{"compound": "Sr3Ga2N4", "space_group": "Pnna", "system": "holes", "method": "HSE06 with spin–orbit coupling", "maximum power factor per unit relaxation time (PF/τ) at 300 K [×10¹⁰ W/(m K² s)]": 15, "maximum power factor per unit relaxation time (PF/τ) at 600 K [×10¹⁰ W/(m K² s)]": 18, "maximum power factor per unit relaxation time (PF/τ) at 900 K [×10¹⁰ W/(m K² s)]": 19}
{"compound": "SbO(AsO₄)", "space_group": "P2₁2₁2₁", "system": "mobile electrons", "method": "r2SCAN with spin–orbit coupling", "maximum power factor per unit relaxation time (PF/τ) at 300 K [×10¹⁰ W/(m K² s)]": 2.7, "maximum power factor per unit relaxation time (PF/τ) at 600 K [×10¹⁰ W/(m K² s)]": 7.4, "maximum power factor per unit relaxation time (PF/τ) at 900 K [×10¹⁰ W/(m K² s)]": 13}
{"compound": "MgGeF₆", "space_group": "R3̄", "method": "DFT (r2SCAN)", "E(VB) − E(VB−1) [eV]": 0.00}
{"compound": "francium gadolinium zinc selenide FrGdZnSe₃", "space_group": "Cmcm", "method": "r2SCAN+rVV10", "ΔEf [eV/atom]": -1.6}
{"compound": "In(101) (I4/mmm)/Ta₅N₆(0001) (P6₃/mcm) stack", "method": "r2SCAN+rVV10", "ideal work of separation [J/m²]": 1.98, "minimum interfacial distance [Å]": 2.88, "contact potential difference Φ(In) − Φ(Ta₅N₆) [eV]": -0.0407}
{"compound": "SnZn₅Se₅Te", "space_group": "P3m1", "method": "DFT (PBEsol)", "N(E) within ~0.4 eV of EF [states/eV per atom]": 0.158}
{"compound": "ferroelectric LiNbO₃", "space_group": "R3c", "system": "arsenic dopant on a niobium site (AsNb)", "method": "r2SCAN with HSE06 band edges", "PL FWHM (300 K, hole capture, initial charge -2) [eV]": 0.66}
{"compound": "tetragonal chalcocite (copper(I) sulfide)", "system": "Er atom occupying a Cu lattice site", "method": "r2SCAN with HSE06 band edges", "remark": "further charges may be stable; 4f levels left out", "(2+/0) CTL above the VBM [eV]": 1.47, "(2+/0) CTL below the CBM [eV]": 0.26}
{"compound": "β′-MoO₃", "system": "at T = 600 K", "method": "DFT (r2SCAN)", "κ_lat [W/mK]": 2.9, "kL (no isotope scattering) [W/mK]": 2.9, "lattice thermal conductivity at a grain size of 100 nm [W/mK]": 2.8, "lattice contribution to the thermal diffusivity [mm²/s]": 1.0, "ρc_v [MJ/(m³ K)]": 2.79, "anharmonic linewidth/frequency (heat-capacity-weighted, %)": 5.2}
{"compound": "Co₃GeN", "space_group": "Cmcm", "method": "DFT (r2SCAN)", "cell volume per atom [Å^3/atom]": 10}
{"compound": "Nb₂Ir₉Cu intermetallic", "space_group": "P4/mmm", "method": "DFT (r2SCAN)", "principal component of the electric field gradient at the niobium site [×10²¹ V/m²]": -0.65, "EFG asymmetry parameter η at the Nb site": 0.00, "absolute value of the nuclear quadrupole coupling constant of niobium [MHz]": 5.01, "highest zero-field quadrupole resonance frequency of the Nb nuclei [MHz]": 0.836, "principal component of the electric field gradient at the copper site [×10²¹ V/m²]": 0.54, "EFG asymmetry parameter η at the Cu site": 0.00}
{"compound": "skutterudite CeRu₄P₁₂", "method": "r2SCAN+DMFT at 600 K with a fixed double counting and no 4f levels on trivalent Ce", "magnetic-ion character at the poorer band edge in DMFT, set to 0 if gapless or if a wide band determines the gap [%]": 0.00}
{"compound": "CuLi intermetallic", "space_group": "Pm3̄m", "method": "HSE12s+SOC", "remark": "doubtful", "average band velocity magnitude at EF [10⁵ m/s]": 10.89}
{"compound": "Sc2Mg2InGa", "space_group": "P-6m2", "method": "DFT (r2SCAN)", "ΔEf [eV/atom]": -0.4}
{"compound": "ZrTa₅Mo₆ intermetallic", "space_group": "C2/m", "method": "DFT (PBEsol)", "remark": "doubtful: it relaxed to a cell whose proportions differ from the given one's by over 8%", "N(E) within ~0.4 eV of EF [states/eV per atom]": 0.890}
{"compound": "CaScTaNbO₃N₃", "space_group": "R3", "method": "hybrid DFT (HSE06)", "ε(0)": 72}
{"compound": "La₂(CN₂)NI", "space_group": "Cmmm", "method": "DFT (r2SCAN)", "occupation n_2p per N atom": 3.9, "N 2p-band center vs. VBM (occupied states) [eV]": -2.88, "occupation n_5p per I atom": 5.3, "I 5p-band center vs. VBM (occupied states) [eV]": -2.75}
{"compound": "La₆P₂Se₃S(112̄) surface", "space_group": "C2/m", "system": "top layer La₆P₂Se₃S, then La₆P₂Se₃S", "method": "r2SCAN+rVV10", "WF [eV]": 2.4}
{"compound": "amorphous Al–O (40 at.% Al and 60 at.% O)", "system": "interstitial magnesium (Mgᵢ), site-averaged, EF at VBM, referenced to hcp Mg", "method": "DFT (r2SCAN)", "remark": "the same calculation in HSE06 failed its lab check; a learned potential made the glass", "defect formation energy (q = +2) [eV]": -5.46, "defect formation energy (q = +1) [eV]": -1.51, "defect formation energy (q = 0) [eV]": 1.73}
{"compound": "chromium niobium tungsten oxide Cr₅Nb₂W₂O₁₈", "space_group": "P4̄2₁m", "method": "r2SCAN+U", "density ρ [g/cc]": 6.34, "E_compound − E_competing phases [meV/atom]": 6}
{"compound": "cobalt indium chloride CoInCl₆", "space_group": "C2", "method": "hybrid DFT (HSE06)", "theoretical energy gap [eV]": 3.5}
{"compound": "magnesium titanium gallium boride MgTiGaB₃", "space_group": "P3̄m1", "method": "r2SCAN, for its lowest face", "surface formation energy per unit area [J/m²]": 0.89, "work function [eV]": 4.53}
{"compound": "barium beryllium arsenide BaBe₂As₂", "space_group": "I4/mcm", "method": "hybrid DFT (HSE06)", "theoretical energy gap [eV]": 1.5}
{"compound": "NaCdPO₄", "space_group": "I4̄", "method": "HSE06+BSE", "electron–hole binding energy of the lowest direct excitonic state [eV]": 1.355, "energy of the first bright exciton [eV]": 4.385, "n(589 nm) with excitonic effects": 1.645}